cubic ScZrOs2 (Fm-3m, No. 225) / PBEsol / phonon-limited resistivity along the most conductive direction at 300 K, including spin-orbit coupling 8.50 μΩ cm / electrical resistivity anisotropy ratio (max/min) including spin-orbit coupling 1.00 / phonon-limited resistivity at 77 K from the Ziman formula, including spin-orbit coupling 1.26 μΩ cm / temperature coefficient of the phonon-limited resistivity at 300 K with spin-orbit coupling 0.367 % per K / τ_Drude (300 K, SOC) 17.6 fs / PBEsol+SOC intraband plasma frequency 5.71 eV